Calculated properties

Formula & Functional & VBO (BaI2 − La2Sn2O7) [eV] & CBO (BaI2 − La2Sn2O7) [eV] \\
\hline
Pnma BaI2(100) on Fd-3m La2Sn2O7(100) & r²SCAN+rVV10 with HSE06 band edges & 1.36 & 0.820 \\